Simulation summary

[r2SCAN+U] Ni3Cr2Sb(PO4)6 (No. 146): elastic constant (C15) = -1.2 GPa
[HSE06 hybrid DFT] SrCa3IrO6 (C2), (110) surface, ending in Sr over O, from the bulk band edges: surface electron affinity = 2.13 eV